Task: estimate the rev-vdW-DF2 result for SiCl4 (I-43m) (at 0.5 GPa).
Answer: E_onset (α = 10 μm⁻¹) 5.997 eV, optical reflectance for 589 nm light 7.465 %, optical constant n at 589 nm 1.752, k at 589 nm 0.000, optical constant n at 193 nm 2.296 and k at 193 nm 0.216